According to r2SCAN meta-GGA, Tm₂O₂(CN₂) (space group #164) has an average electron effective mass of 0.69 m0.
According to r2SCAN meta-GGA, Cs4Pb2Cl4IBr3 (space group Amm2) has an average electron effective mass of 0.34 m0.
At the r²SCAN+D3(BJ) level, Cd₆S₅Se (space group #157) shows an average electron effective mass of 0.15 m0.
According to HISS, CaAl2S4 (space group I422) has an average electron effective mass of 0.65 m0.
At the mBEEF level, BaBTe₃ (space group #1) shows an average electron effective mass of 0.88 m0.
According to r²SCAN+U+rVV10, FeGaCl₆ (space group #8) has an average electron effective mass of 48.00 m0.
According to r²SCAN+rVV10, CuScSb₂S₅ (space group #36) has an average electron effective mass of 0.40 m0.
At the GGA-PBEsol level, BiTlF₆ (space group #225) shows an average electron effective mass of 0.40 m0.
At the r2SCAN meta-GGA level, Ca₃Hf₂O₇ (space group #139) shows an average electron effective mass of 0.53 m0.
At the r²SCAN+rVV10 level, NaAgIn₂S₄ (space group #82) shows an average electron effective mass of 0.22 m0.
According to rVV10, a nanosheet of ordered Sb₂S₀.₅Te₂.₅ (space group #8) (1-layer) has an average electron effective mass of 0.11 m0.
At the r2SCAN meta-GGA level, Ag₃Mn(IO₃)₆ (space group #2) shows an average electron effective mass of 3.50 m0.